Simulation summary

| formula | space group | functional | shear modulus G [GPa] | E-modulus [GPa] | Poisson ratio | ρ [g/cc] | B [GPa] | Ranganathan–Ostoja-Starzewski anisotropy index |
|---|---|---|---|---|---|---|---|---|
| AuCrSnSe3 | Cmcm | DFT (r2SCAN) | 24.1 | 62.8 | 0.30 | 7.21 | 46.2 | 1.4 |